Computed values

NaNi2SbO6 (R3, no. 146) by PBE → volume of the conventional unit cell (hexagonal axes, 30 atoms) 324.9 Å³
CaMgSn (P4/nmm, no. 129) by r²SCAN → cell volume (Z = 2) 164.8 Å³
BaCa2MgSn2O8 (P-3, no. 147) by MACE-MPA-0 (machine-learned potential) → cell volume V (14 atoms) 211.2 Å³, volume per atom 15.08 Å³
AuSbO2 (C2/c, no. 15) by r2SCAN+rVV10 → conventional cell volume 287.7 Å³, number of formula units Z 4
Zn4MnSe5 (I-4, no. 82) by r2SCAN+rVV10 → unit cell volume 458.4 Å³, number of formula units Z 2, volume per atom 22.92 Å³
Ti6WIr5 (Cmmm) by r²SCAN → unit cell volume 358.7 Å³, number of atoms in the cell 24, volume per atom 14.95 Å³
β-brass (ZnCu) (Pm-3m, no. 221) by HSE06 → volume of the conventional unit cell 26.04 Å³, number of atoms in the cell 2, volume per atom 13.02 Å³
Bi2O2Se (I4/mmm, no. 139) by PBE → cell volume V 196.9 Å³, number of formula units Z 2
PbHgS2 (P4/mmm, no. 123) by r2SCAN+SOC → unit cell volume 94.21 Å³, number of atoms in the cell 4
NbCu2 (P63/mmc) by PET-MAD-S 1.6 (machine-learned potential) → unit cell volume (Z = 4) 163.3 Å³, volume per atom 13.61 Å³
K4SnGeSe2Te2 (Pm) by PET-MAD-S 1.6 (machine-learned potential) → cell volume V 377.7 Å³, number of formula units Z 1
double perovskite Sr2AlTaO6 by HSE06 → volume of the conventional unit cell 470.8 Å³, number of formula units Z 4
CsZnTiOF5 (Imma, no. 74) by r2SCAN+rVV10 → unit cell volume (36 atoms) 546.5 Å³
Y2InGa3N6 (P31m, no. 157) by PET-OMAD-S (machine-learned potential) → volume of the unit cell 170.3 Å³, number of atoms in the cell 12
WVN2 (P4/mmm, no. 123) by PBE (remark: doubtful) → conventional cell volume (4 atoms) 38.39 Å³
Ru3Al2B2 (Cmmm, no. 65) by r²SCAN → volume of the conventional unit cell (14 atoms) 155.7 Å³
CaY2O2 (I4/mmm, no. 139) by r²SCAN → unit cell volume (Z = 2) 263.2 Å³
TbVB4 (Pbam) by r²SCAN → conventional cell volume (Z = 4) 241.4 Å³
demicheleite-(Br) (BiSBr) (Pnma, no. 62) by PBE+D3 → cell volume (12 atoms) 337.1 Å³
Ge2Se3S (C2, no. 5) by PBEsol → unit cell volume 312.1 Å³, number of atoms in the cell 12
CsNaSn2Sb2 (R-3m, no. 166) by r2SCAN+rVV10 → volume of the conventional unit cell (hexagonal axes) 644.4 Å³, number of atoms in the cell 18, volume per atom 35.80 Å³
Cd6MgTe7 (R3m, no. 160) by PBEsol → volume of the unit cell (hexagonal axes) 1430 Å³, number of formula units Z 3
FrNpBr6 (R-3m) by r2SCAN+rVV10 → conventional cell volume (hexagonal axes) 901.2 Å³, number of formula units Z 3
MnFeCoPd3Ni6 (Pm, no. 6) by PBEsol → unit cell volume (12 atoms) 142.1 Å³
LiNbO3 (P4mm, no. 99) by SevenNet-0 (machine-learned potential) → volume of the unit cell (Z = 1) 65.67 Å³
K2S2O7 (C2/c, no. 15) by r²SCAN → cell volume (44 atoms) 654.3 Å³
Cd3SSeTe (P3m1, no. 156) by PET-MAD-S 1.6+D3(BJ) (machine-learned potential) → unit cell volume 174.5 Å³, number of atoms in the cell 6, volume per atom 29.08 Å³
NiMoSb2 (P63/mmc, no. 194) by PBEsol → volume of the conventional unit cell (8 atoms) 146.2 Å³
AgGaO2 (R3m, no. 160) by r²SCAN → conventional cell volume (hexagonal axes) 139.2 Å³, number of atoms in the cell 12
diamond cubic Si by MACE-MPA-0 (machine-learned potential) → volume of the conventional unit cell (8 atoms) 163.4 Å³
Sc2O2ClBr (Pmm2, no. 25) by SevenNet-0+D3(BJ) (machine-learned potential) → cell volume V 114.0 Å³, number of atoms in the cell 6, volume per atom 19.01 Å³
KPbF3 (Pm-3m) by PBEsol+D3 → cell volume 106.0 Å³, number of atoms in the cell 5